compound; space group; functional; modulus of the beryllium nuclear quadrupole coupling e²Qq/h [MHz]; highest Be NQR frequency [MHz]; Vzz(Al) [×10²¹ V/m²]; EFG asymmetry (Al); modulus of the aluminum nuclear quadrupole coupling e²Qq/h [MHz]; highest Al NQR frequency [MHz]
rhombohedral RbBe₂AlF₈; R3̄m; r2SCAN meta-GGA; 0.584; 0.292; 0.046; 0.00; 0.165; 0.049